Computed values

Compound & Symmetry & Theory & OH* binding free energy ΔG_OH [eV] & Overpotential for the oxygen evolution reaction (OER) [V] & ΔG_O* − ΔG_OH* [eV] & Distance of the descriptor ΔG(*O) − ΔG(*OH) from 1.6 eV [eV] \\
\hline
NiGe(BO3)2 & R-3 & r2SCAN+U & 2.24 & 1.01 & 2.09 & 0.49 \\